Within r2SCAN+rVV10, R32 Ni3Se2(10-11) on Fm-3m GeTe(100) is found to have a shortest distance across of 2.60 Å and an interface dipole of 0.52 eV.